DFT results

Al₄CN₂O (I4̄2m) / CHGNet 0.3.0 (machine-learned potential) / volume of the conventional unit cell 178.6 Å³ / number of formula units Z 2